{"compound": "Cu₃Sn(001) (Pmmn) deposited on ThOTe(001) (P4/nmm)", "method": "r2SCAN+rVV10", "smallest cross-interface atomic separation [Å]": 3.55, "interfacial dipole [eV]": -0.17}
{"compound": "C2/c SnNb2O6(100) on P3221 SiO2(10-10)", "method": "r2SCAN+rVV10", "smallest cross-interface atomic separation [Å]": 1.64}